With PET-OMat-S (machine-learned potential), we obtain for hexagonal BiCa [P6_3/mmc, No. 194] (biaxial ε_∥ = +0.8%, (0001) plane) a lowest q = 0 optical phonon frequency ν_opt (minus sign if imaginary) of 55.03 cm^-1.

Calculations on monoclinic Bi4Ni3PdZr3 [Pm, No. 6] with PET-OMat-S (machine-learned potential) yield a lowest q = 0 optical phonon frequency ν_opt (minus sign if imaginary) of 39.31 cm^-1.

Calculations on rhombohedral GaSF [R3m, No. 160] (P = 6 GPa) with r²SCAN+D3(BJ) yield a lowest q = 0 optical phonon frequency ν_opt (minus sign if imaginary) of 121.7 cm^-1.

Calculations on trigonal Zr2S3Se [P-3m1, No. 164] with MACE-MPA-0+D3(BJ) (machine-learned potential) yield a lowest q = 0 optical phonon frequency ν_opt (minus sign if imaginary) of 55.13 cm^-1.

With DFT (r2SCAN), we obtain for rhombohedral Zn3CdGeO6 [R3m, No. 160] a lowest q = 0 optical phonon frequency ν_opt (minus sign if imaginary) of 38.28 cm^-1.

With DFT-PBEsol, we obtain for tetragonal Ru4W4Ta [I4/mmm, No. 139] a lowest q = 0 optical phonon frequency ν_opt (minus sign if imaginary) of -81.39 cm^-1.

Calculations on hexagonal Hg3Pt2Sr [P6/mmm, No. 191] with DFT (r2SCAN) yield a lowest q = 0 optical phonon frequency ν_opt (minus sign if imaginary) of 10.22 cm^-1.

With Stillinger-Weber (force field), we obtain for Zn5STe4 [R3m] (+2.25% shear strain between [11-20] and [0001]) a lowest q = 0 optical phonon frequency ν_opt (minus sign if imaginary) of 36.60 cm^-1.

Calculations on orthorhombic ZrGeO4 [Cmmm, No. 65] with rigid-ion Morse (force field) yield a lowest q = 0 optical phonon frequency ν_opt (minus sign if imaginary) of 137.5 cm^-1.

With DFT (r2SCAN), we obtain for monoclinic MgSbSe2I [C2/m, No. 12] (uniaxial strain ε = -0.8% along [100]) a lowest q = 0 optical phonon frequency ν_opt (minus sign if imaginary) of 37.25 cm^-1, a one-third of the trace of the high-frequency dielectric tensor of 7.814 and a directionally averaged long-wavelength refractive index of 2.795.

With MACE-MPA-0 (machine-learned potential), we obtain for tetragonal Hg4ZnSe4Te [I-4m2, No. 119] a lowest q = 0 optical phonon frequency ν_opt (minus sign if imaginary) of 17.17 cm^-1.

Calculations on tetragonal Ag2Mg2Ca [I4/mmm, No. 139] (biaxial ε_∥ = +2%, (100) plane) with DFT-PBEsol yield a lowest q = 0 optical phonon frequency ν_opt (minus sign if imaginary) of 80.92 cm^-1.

Calculations on rhombohedral W2ZnLa2Sr2O12 [R-3m, No. 166] with PET-OMat-S (machine-learned potential) yield a lowest q = 0 optical phonon frequency ν_opt (minus sign if imaginary) of -194.8 cm^-1.

With optPBE-vdW, we obtain for PbSe2 [I4/mcm] (+1.5% uniaxial strain along [100]) a lowest q = 0 optical phonon frequency ν_opt (minus sign if imaginary) of -26.89 cm^-1.

With PET-OMAD-S (machine-learned potential), we obtain for tetragonal Ga5NP4 [I-4, No. 82] a lowest q = 0 optical phonon frequency ν_opt (minus sign if imaginary) of 110.4 cm^-1, a directionally averaged lattice thermal conductivity κ_L at room temperature of 65.24 W/m-K, a lattice thermal conductivity perpendicular to the c axis at room temperature of 65.22 W/m-K, a lattice thermal conductivity in the c direction at room temperature of 65.27 W/m-K and an average κ_L at room temperature (isotopically pure) of 69.52 W/m-K.

With DFT (r2SCAN), we obtain for orthorhombic Rh2Cr [Cmcm, No. 63] a lowest q = 0 optical phonon frequency ν_opt (minus sign if imaginary) of 111.3 cm^-1.

Calculations on tetragonal BaCs2Cl4 [I4/mmm, No. 139] with DFT-PBEsol yield a lowest q = 0 optical phonon frequency ν_opt (minus sign if imaginary) of -42.53 cm^-1, a one-third of the trace of the high-frequency dielectric tensor of 2.460, a directionally averaged long-wavelength refractive index of 1.568 and a n_e − n_o of 0.030.

With DFT (r2SCAN), we obtain for ZrHfO4 [Pmn2_1, No. 31] (uniaxial strain ε = +1.5% along [100]) a lowest q = 0 optical phonon frequency ν_opt (minus sign if imaginary) of 84.71 cm^-1, a one-third of the trace of the high-frequency dielectric tensor of 5.530 and a directionally averaged long-wavelength refractive index of 2.352.

With DFT-PBEsol, we obtain for tetragonal ZrBaN2 [P4/nmm, No. 129] (P = 4 GPa) a lowest q = 0 optical phonon frequency ν_opt (minus sign if imaginary) of 83.78 cm^-1.

With DFT (r2SCAN), we obtain for tetragonal AgPdY2 [P4/mmm, No. 123] a lowest q = 0 optical phonon frequency ν_opt (minus sign if imaginary) of 81.54 cm^-1.

Calculations on WC-type MoN [P-6m2, No. 187] (+2.25% shear deformation between [1-100] and [11-20]) with DFT-PBEsol yield a lowest q = 0 optical phonon frequency ν_opt (minus sign if imaginary) of 504.3 cm^-1.

With GFN1-xTB (tight binding), we obtain for kawazulite (Bi2Te2Se) (under uniaxial strain of +3% in the [1-100] direction, other dimensions fixed) a lowest q = 0 optical phonon frequency ν_opt (minus sign if imaginary) of 39.84 cm^-1.

Calculations on orthorhombic SnIrCuS4 [Imma, No. 74] with DFT (r2SCAN) yield a lowest q = 0 optical phonon frequency ν_opt (minus sign if imaginary) of 79.53 cm^-1, a directionally averaged lattice thermal conductivity κ_L at room temperature of 7.077 W/m-K and an average κ_L at room temperature (isotopically pure) of 7.171 W/m-K.

With hybrid DFT (HSE06), we obtain for tetragonal Pt4Nb3 [I4/mmm, No. 139] a lowest q = 0 optical phonon frequency ν_opt (minus sign if imaginary) of 67.39 cm^-1.

With DFT-PBEsol, we obtain for In3Al2PSb4 [R3m] a lowest q = 0 optical phonon frequency ν_opt (minus sign if imaginary) of 26.79 cm^-1.

With DFT-PBEsol, we obtain for tetragonal Fe4TiHf3 [P4/mmm, No. 123] a lowest q = 0 optical phonon frequency ν_opt (minus sign if imaginary) of 56.95 cm^-1.

With DFT-PBEsol, we obtain for tetragonal SnSi3 [P-4m2, No. 115] (P = 1 GPa) a lowest q = 0 optical phonon frequency ν_opt (minus sign if imaginary) of 84.85 cm^-1.

Calculations on trigonal Al2Mn2Ge [P-3m1, No. 164] with hybrid DFT (HSE06) (remark: doubtful) yield a lowest q = 0 optical phonon frequency ν_opt (minus sign if imaginary) of 100.1 cm^-1.

Calculations on Cu3Au-type CdPt3 (biaxial ε_∥ = +0.8%, (001) plane) with GAM yield a lowest q = 0 optical phonon frequency ν_opt (minus sign if imaginary) of 117.8 cm^-1.

With DFT (r2SCAN), we obtain for B19 PtTi (+3.38% shear deformation between [100] and [010]) a lowest q = 0 optical phonon frequency ν_opt (minus sign if imaginary) of 70.18 cm^-1.

With hybrid DFT (HSE06), we obtain for tetragonal ZnRu2V [P4/mmm, No. 123] (uniaxial strain ε = -0.5% along [110]) a lowest q = 0 optical phonon frequency ν_opt (minus sign if imaginary) of 93.58 cm^-1.

With DFT (r2SCAN), we obtain for HgCdSe2 [Cm] a lowest q = 0 optical phonon frequency ν_opt (minus sign if imaginary) of 19.22 cm^-1.